Q: What does r2SCAN meta-GGA give for hexagonal CaCo2Ga (space group P6_3/mmc)?
A: The calcium 3d density of states at the Fermi energy per eV per calcium atom is 0.11, the cobalt 3d density of states at the Fermi energy per eV per cobalt atom is 0.40, the gallium 4s density of states at the Fermi energy per eV per gallium atom is 0.025 and the gallium 4p density of states at the Fermi energy per eV per gallium atom is 0.36.

Q: What does r2SCAN+rVV10 give for LaAgMgTe3 (space group P21/m)?
A: The bulk modulus B is 45 GPa.

Q: What does r2SCAN+rVV10 give for BaIn3Bi4 (space group C2/m)?
A: The barium 5d density of states at the Fermi energy per eV per barium atom is 0.24, the indium 5s density of states at the Fermi energy per eV per indium atom is 0.13, the indium 5p density of states at the Fermi energy per eV per indium atom is 0.23, the bismuth 6s density of states at the Fermi energy per eV per bismuth atom is 0.041 and the bismuth 6p density of states at the Fermi energy per eV per bismuth atom is 0.43.

Task: estimate the r2SCAN meta-GGA result for Ti4Ge3Si (space group P21/m).
Answer: u_rms(Ti) along a at 298 K 0.066 Å, root mean square displacement (RMSD) of Ti along the crystallographic b axis at 298 K 0.070 Å, rms vibrational amplitude of titanium in the c direction at 298 K 0.067 Å, u_rms(Ge) along a at 298 K 0.067 Å, root mean square displacement (RMSD) of Ge along the crystallographic b axis at 298 K 0.063 Å and rms vibrational amplitude of germanium in the c direction at 298 K 0.070 Å

Task: estimate the r2SCAN-L result for Sb substituting for In in InTe (space group Fm-3m) (3.7% Sb) (remark: doubtful: the k-mesh, or the interpolation on it, may be too coarse).
Answer: density of states N(E) averaged over approximately EF ± 0.4 eV 0.495 states/eV per atom

Task: estimate the r2SCAN meta-GGA result for triclinic zinc metavanadate (space group P-1) (at 300 K).
Answer: 50% quantile of the κL-weighted phonon frequency distribution 63 cm⁻¹ and 90% quantile of the κL-weighted phonon frequency distribution 262 cm⁻¹

Q: What does r2SCAN meta-GGA give for hexagonal As2ZnZr6 (space group P-62m)?
A: The imaginary part of the interband dielectric function at 0.5 eV is 46, the imaginary part of the interband dielectric function at 0.75 eV is 21, the imaginary part of the interband dielectric function at 1 eV is 23, the imaginary part of the interband dielectric function at 1.25 eV is 29, the imaginary part of the interband dielectric function at 1.5 eV is 31 and the imaginary part of the interband dielectric function at 2 eV is 23.

Q: What does r2SCAN meta-GGA give for rhombohedral neptunium monocarbide (space group R-3m)?
A: The reflectivity at 450 nm is 34 %, the reflectivity at 550 nm is 46 %, the reflectivity at 633 nm is 46 % and the reflectivity at 650 nm is 45 %.

Task: estimate the r2SCAN meta-GGA result for rhombohedral Li6O6OsRb (space group R-3m).
Answer: avg. spin mag. moment per Os (own + induced) 3 Bohr magnetons

Task: estimate the r2SCAN+rVV10 result for monoclinic C16H8O8Th (space group C2/c).
Answer: K/G 2.77, longitudinal acoustic velocity 4.20 km/s, vt 2.07 km/s, average speed of sound 2.33 km/s, Debye temperature 294 K and κL,min 0.83 W m⁻¹ K⁻¹

Task: estimate the r2SCAN meta-GGA result for Sc2HfCo3 (space group P4/mmm).
Answer: ΔEf -0.36 eV/atom

Q: What does HSE06 hybrid DFT give for orthorhombic ordered Hg0.4Zn0.6S0.8Se0.2 (space group Imm2) (on the lattice of Cd2Zn3S4Se)?
A: The theoretical bandgap is 1.53 eV.

Task: estimate the r2SCAN meta-GGA result for tetragonal GeLaRhSi2 (space group I4mm).
Answer: bare conduction-electron plasma energy Ep 3.89 eV, lowest of the three principal unscreened plasma energies 3.70 eV, lowest plasmon energy ħω_pl 16.00 eV, percentage of solar radiation absorbed by an opaque slab 44 %, light transmittance τv of a 10 nm layer 24 % and hyperbolic spectral bandwidth Δ(ħω) 0.00 eV

Q: What does r2SCAN meta-GGA give for Ca5Ta4O15 (space group P-3c1)?
A: The mean LO phonon frequency ωLO is 71 meV.

Task: estimate the r2SCAN+rVV10 result for melt-quenched amorphous 25In2O3·42.5SnO2·32.5SiO2 (remark: a learned potential made the glass).
Answer: density d 5.63 g/cm³

Task: estimate the r2SCAN meta-GGA result for orthorhombic B6MnSc2 (space group Pbam).
Answer: scandium 3d density of states at the Fermi energy per eV per scandium atom 0.21, manganese 3d density of states at the Fermi energy per eV per manganese atom 0.46 and boron 2p density of states at the Fermi energy per eV per boron atom 0.051